Calculated properties

CrSb2F12 (space group P-1) | r2SCAN+U+rVV10 | spontaneous magnetization 0.24 T
Ni2FeV (space group P4/mmm) | DFT (r2SCAN) | spontaneous magnetization 0.22 T | spin polarisation at the Fermi level -92 %
C14H8CuN8 (space group Cc) | r2SCAN+rVV10 | spontaneous magnetization 0.035 T
La2CoNi3As4 (space group P-4m2) | DFT (r2SCAN) | spontaneous magnetization 0.11 T | spin polarisation at the Fermi level 28 %
Y6NpO12 (space group R-3) | r2SCAN+U | spontaneous magnetization 0.044 T
Al5La10Br4 (space group I4/mcm) | r2SCAN+rVV10 | spontaneous magnetization 0.001 T | spin polarisation at the Fermi level -8 %
MnCuBr6 (space group C2/m) | r2SCAN+U+rVV10 | spontaneous magnetization 0.11 T
VCoKS3 (space group P21/m) | DFT (r2SCAN) | spontaneous magnetization 0.095 T | spin polarisation at the Fermi level -34 %
MnP3O9 (space group Cc) | r2SCAN+U | spontaneous magnetization 0.29 T
Np2CdTl3O9 (space group P-3m1) | DFT (r2SCAN) | spontaneous magnetization 0.049 T
12L-perovskite Ir3CeBa4O12 | DFT (r2SCAN) | spontaneous magnetization 0.032 T | spin polarisation at the Fermi level -37 %
UCaLi2Cl8 (space group P-1) | r2SCAN+U | spontaneous magnetization 0.070 T